compound  symmetry  case  method  result
Mn4FePtNi4  P4mm  -  PBEsol+DMFT  largest screened d-shell local moment in the paramagnetic phase 3.649 Bohr magnetons; largest unscreened (instantaneous) d-shell local moment 3.784 Bohr magnetons
TiTe3  P4/mmm  +2% biaxial strain in the (110) plane, other dimensions held  PBEsol+DMFT  largest screened d-shell local moment in the paramagnetic phase 1.947 Bohr magnetons; largest unscreened (instantaneous) d-shell local moment 2.201 Bohr magnetons; mass enhancement m*/m 5.171
Ga2Mn2YC  No. 123  -  PBEsol+DMFT  largest screened d-shell local moment in the paramagnetic phase 1.359 Bohr magnetons; largest unscreened (instantaneous) d-shell local moment 2.360 Bohr magnetons
AlFe5Si4  No. 123  -  PBEsol+DMFT  largest screened d-shell local moment in the paramagnetic phase 0.120 Bohr magnetons; largest unscreened (instantaneous) d-shell local moment 1.558 Bohr magnetons; mass enhancement m*/m 1.259